Computed values

| formula | space group | system | method | electronic specific-heat coefficient γ [mJ/(mol K²)] |
|---|---|---|---|---|
| BaFeCuGa5 | C2/m | - | PBEsol+DMFT | 20.832 |
| Ni3Si | Pm-3m | +6.75% shear strain between [110] and [001] | PBEsol+DMFT | 7.220 |